[r2SCAN] Zr₃CSbN [P3̄m1]: calculated fundamental gap including spin–orbit effects = 0.00 eV
[r2SCAN] ordered AgTe₀.₅S₁.₅ [Cc]: refractive index n for polarisation along θ = 9° from z, φ = 180° from x = 2.679, refractive index n for polarisation along θ = 81° from z, φ = 0° from x = 2.852, refractive index for polarisation parallel to the b-axis = 2.881
[r²SCAN+rVV10 with HSE06 band edges] Sb2Te2S [R-3m], Te on Sb's site, in the growth that favours it most (remark: further charges may be stable): formation energy at the VBM for charge state +1 = 0.47 eV, formation energy at the VBM for charge state 0 = 0.89 eV, formation energy at the VBM for charge state -1 = 1.26 eV
[r2SCAN] SrAg [Pnma]: 300 K resistivity of 8-nm-wide square nanowires from r2SCAN, corrected for spin-orbit interaction where applicable = 28.5 micro-ohm cm, Drude momentum relaxation time of electrons at room temperature in r2SCAN, with any spin-orbit coupling correction included = 21.0 fs, phonon contribution to the resistivity at 77 K from Ziman's formula with the r2SCAN functional and any spin-orbit coupling (SOC) correction = 4.17 micro-ohm cm, Drude plasma energy at the r2SCAN level, with any correction for the spin-orbit interaction = 3.49 eV, d ln ρe-ph/dT at room temperature (r2SCAN, SOC-corrected where applicable) = 0.341 % per K, r2SCAN electrical resistivity anisotropy ratio (max/min, including any SOC correction) = 1.83
[r²SCAN+SOC] AlInSr₂S₅ [Cmc2₁], n-type carriers: Seebeck coefficient α for a doping density of 1e+18/cm³ at 900 K = -652 uV/K, Seebeck coefficient α for a doping density of 1e+19/cm³ at 900 K = -456 uV/K, Seebeck coefficient α for a doping density of 1e+20/cm³ at 900 K = -273 uV/K, Seebeck coefficient α for a doping density of 1e+21/cm³ at 900 K = -124 uV/K
[r2SCAN] ZnTi₂N [Cmcm]: average volume per atom = 12.6 Å³ per atom
[r2SCAN] Pt₂Ti₂Sr [I4/mmm]: interband ε2 at 0.5 eV = 56, interband ε2 at 0.75 eV = 31, interband ε2 at 1 eV = 22, interband ε2 at 1.25 eV = 21, interband ε2 at 1.5 eV = 15, interband ε2 at 2 eV = 17
[r²SCAN+U] FeScTeO6 [P42nm], at 600 K: phonon thermal conductivity along the a axis = 6.7 W/(m K), lattice thermal conductivity κl in the b direction = 6.7 W/(m K), lattice thermal conductivity κl in the c direction = 7.1 W/(m K)
[HSE06+SOC] Zn₀.₁₂₅Mg₀.₈₇₅S₀.₆₈₇₅Se₀.₃₁₂₅/ZnS₀.₆₈₇₅Se₀.₀₆₂₅Te₀.₂₅ heterojunction grown on ZnSe(001): conduction band offset of ZnS₀.₆₈₇₅Se₀.₀₆₂₅Te₀.₂₅ with respect to Zn₀.₁₂₅Mg₀.₈₇₅S₀.₆₈₇₅Se₀.₃₁₂₅ = -0.223 eV, valence band offset of Zn₀.₁₂₅Mg₀.₈₇₅S₀.₆₈₇₅Se₀.₃₁₂₅ with respect to ZnS₀.₆₈₇₅Se₀.₀₆₂₅Te₀.₂₅ = -1.298 eV, calculated Eg(Zn₀.₁₂₅Mg₀.₈₇₅S₀.₆₈₇₅Se₀.₃₁₂₅) = 3.769 eV, calculated Eg(ZnS₀.₆₈₇₅Se₀.₀₆₂₅Te₀.₂₅) = 2.248 eV
[optB88-vdW] TiP₂O₆F₂ [P3̄m1] (remark: doubtful: it relaxed to a cell whose proportions differ from the given one's by over 8%): softest optical mode frequency at q = 0 (negative if unstable) = -64.13 cm⁻¹
[r²SCAN+rVV10] PmRbSe₂ [R3̄m]: average volume per atom = 31.7 Å³ per atom
[LDA] Rh₈V(1 1 0) [I4/mmm], film thickness 11.3 Å: calculated Eg = 0.00 eV
[r²SCAN+rVV10] Ba2PdSe [Cmcm]: G = 19.1 GPa, elastic modulus (E) = 48.6 GPa, Poisson's ratio ν = 0.27, density ρ = 5.70 g/cm3, bulk modulus under hydrostatic loading = 34.4 GPa, universal anisotropy index A^U = 0.63
[r2SCAN] ScBa₃Te₂O₉ [P3̄m1]: perceptual lightness L* = 47, CIELAB a* (+ red, − green) = 0.00, b* coordinate in CIELAB colour space = -9, C* value in CIELAB color space = 9
[r2SCAN] Al₂InAu₈ [C2/m]: Au 5d PDOS at EF (states/eV/Au atom) = 0.066, In 5s PDOS at EF (states/eV/In atom) = 0.11, In 5p PDOS at EF (states/eV/In atom) = 0.34, Al 3p PDOS at EF (states/eV/Al atom) = 0.27
[r²SCAN+rVV10] ordered Hf₀.₅Ti₀.₅NBr [Pmm2]: mh* along a = 0.28 m₀, m*h,b = 0.46 m₀
[r2SCAN] rutile GeO₂ [P4₂/mnm], Bi_Ge defect, 1/8 substitution (remark: doubtful): total spin magnetic moment of the cell = 0.250 μ_B, highest spin moment of any atom = 0.061 μ_B
[r²SCAN+rVV10] Ge₄SiSe₆ [Cc]: hole band mass in a direction inclined at 7° to [100] = 0.44 m₀, m*h,b = 1.4 m₀, hole effective mass at 7° from the normal to the ab plane = 1.9 m₀
[r²SCAN+rVV10] C2H3Cl3GaN [Pnma]: heat of formation = -0.61 eV/atom
[r²SCAN+rVV10] ordered In₀.₂₅Ga₀.₇₅As [I4̄2m], temperature: 300: largest eigenvalue of κ_lat (r2SCAN, phonon BTE, T = 300 K) = 22.45 W/(m K), average LTC at room temperature excluding isotope scattering, from r2SCAN Boltzmann transport calculations = 22.13 W/(m K), 4-phonon to total scattering rate ratio for heat-carrying modes (phonon BTE, r2SCAN, 300 K) = 10.1 %, phonon MFP at 50% of cumulative κL at room temperature from the Boltzmann transport equation with r2SCAN = 253.4 nm, aa component of the lattice thermal conductivity tensor at room temperature (BTE with r2SCAN force constants) = 22.45 W/(m K), b-axis lattice thermal conductivity at room temperature from the Boltzmann transport equation with r2SCAN = 22.45 W/(m K)
[r²SCAN+rVV10] ZnErRbTe₃ [Cmcm]: bulk modulus divided by modulus of rigidity = 1.68, compressional wave velocity = 2.72 km s⁻¹, transverse speed of sound = 1.57 km s⁻¹, Debye-averaged speed of sound = 1.74 km s⁻¹, Debye characteristic temperature = 161 K, minimum lattice thermal conductivity = 0.31 W/(m K)
[r²SCAN+rVV10] Ga₂CdI₂Br₂ [C2/m]: average volume per atom = 32.4 Å³ per atom
[r2SCAN] GaNi₂(101̄0) [P6₃/mmc], top layer NiGa, then 2 Ni: Δz of surface Ni (positive away from the slab center) = -0.06 Å, Δz of surface Ga (positive away from the slab center) = 0.00 Å
[r²SCAN+rVV10] IrWSe4 [Cm]: main component Vzz of the EFG tensor at W = -9.39 ×10²¹ V/m², η of the EFG at W = 0.35
[HSE06+SOC] CuAu-ordered In₀.₅Ga₀.₅P: 900 K thermoelectric power (TEP) without doping = -494 uV/K
[r2SCAN] RhAg₂Ru₃Mo₂ [Amm2]: average volume per atom = 14.8 Å³ per atom
[r²SCAN+D3(BJ)] merenskyite (PdTe₂): softest optical mode frequency at q = 0 (negative if unstable) = 68.33 cm⁻¹
[r²SCAN with HSE06 band edges] Cs₂C₂O₄ [P2₁/c], N_O defect, 4e Wyckoff site, (x, y, z) = (0.23, 0.05, 0.33): 0–0 transition energy for hole capture starting from charge state -1 = 3.13 eV, mean phonon energy ħω for hole capture at q = -1 = 95 meV, emission peak energy for radiative hole capture in charge state -1 = 2.25 eV, emission linewidth at room temperature for hole capture by the -1 charge state = 0.70 eV
[v2-sregTM] RuSe2 [Pnnm]: calculated minimum direct energy gap = 1.315 eV
[r2SCAN] TiAuZn6 [P4/mmm]: ratio of absorption cross-section to particle volume for a small sphere suspended in water at wavelengths of 400 to 700 nm = 11 μm²/μm³, ratio of absorption cross-section to particle volume for a small sphere suspended in water at wavelengths of 700 to 1350 nm = 4.6 μm²/μm³
[r²SCAN+rVV10 with HSE06 band edges] C₆H₄CsNO₃ [P2₁/c], V_N defect: ZPL position for electron capture by a center of charge +1 = 2.62 eV, E_rel (e⁻ capture at q = +1) = 1.01 eV, average phonon energy for electron capture in charge state +1 = 107 meV, classical electron capture barrier for charge state +1 = 0.64 eV, PL band maximum ħω_max for radiative capture of a CBM electron in charge state +1 = 1.61 eV, spectral width of the emission at room temperature (e⁻ capture, initial q = +1) = 0.79 eV
[LDA] SnTaZrS₆ [P3m1], P = 2 GPa: average volume per atom = 19.3 Å³ per atom